First-principles data

At the r²SCAN level, wurtzite cadmium selenide [P6_3mc, hexagonal] (ε_biax = +0.8% in the (11-20) plane) shows an E_strained − E_unstrained of 0.628 meV per atom and a mean biaxial stress (tension positive) of 0.566 GPa. According to r2SCAN+D3(BJ)-ATM, Cl4 Cs2 Rb1 Tl1 [I4/mmm, tetragonal] (+2% strain along the [001] axis, no transverse cell relaxation) has an E_strained − E_unstrained of 1.790 meV per atom and a stress along the uniaxial loading direction (positive for tension) of 0.710 GPa.